Calculated properties

When Ti$_2$Pt$_2$GeSi in R3m, rhombohedral (-2.25% [0001] uniaxial strain, lateral dimensions fixed) is calculated with HSE06, the calculated energy gap is 1.60 eV.
We ran r2SCAN+rVV10 with HSE06 band edges on the CuInS$_2$(110)/Ge(110) interface (remark: not checked against measurements) and found that its E$_v$(film) - E$_v$(substrate) is -1.04 eV and its E$_c$(film) - E$_c$(substrate) is -0.52 eV.
We ran HSE06 on K$_2$SrOsO$_5$ in Immm, orthorhombic and found that its calculated energy gap is 1.23 eV.
We ran r2SCAN on FeNiPd$_6$ in P4/mmm, tetragonal and found that its Fe local moment is 3.56 μB and its Ni local moment is 1.16 μB.
When full-Heusler Ni$_2$HfSn in Fm-3m, cubic is calculated with optB86b-vdW, the E$_f$ is -0.51 eV/atom.
When LaSc3N4 in P-43m is calculated with PBEsol, the frequency of the lowest Γ-point optical mode (negative values denote imaginary frequencies) is 151.9 cm-1, the mean phonon thermal conductivity κ$_{ph}$ at a temperature of 300 K is 22.34 W m-1 K-1 and the average lattice thermal conductivity of the isotopically pure crystal at 300 K is 22.35 W m-1 K-1.
When Ti$_3$TaCo$_4$ in R-3m, rhombohedral is calculated with r2SCAN, the minimum titanium–cobalt bond distance d$_{min}$ is 2.57 Å and the minimum tantalum–cobalt bond distance d$_{min}$ is 2.61 Å.
We ran r2SCAN+rVV10 on the (101) surface of AgMg2GaTe4 in I-42m (ending in half a plane of Ag over Te) and found that its offset of occupied surface levels above the VB edge is 0.22 eV and its tensile surface stress τ averaged over in-plane directions is 0.0 N/m.